Calculated properties

* hexagonal CsTa₃Mo₆Si₁₈N₃₆ (P6̄m2, No. 187): r²SCAN rigidity modulus 43 GPa, elastic modulus 109 GPa